First-principles data

Q: What does HSE06+D3 give for Ca2Al2Se5 [P-3m1, #164]?
A: The lowest optical phonon at the zone centre (negative if imaginary) is 35.14 cm⁻¹.